DFT results

Formula  Symmetry  Theory  Volume of the conventional unit cell [Å³]  Number of atoms in the cell
Nd2Pt2Pb  P4/mbm  PBE  246.9  10